Simulation summary

With r2SCAN+U+rVV10, we obtain for Bi3Mn2O6Cl (P2/c, monoclinic) a formation energy of -1.57 eV atom⁻¹.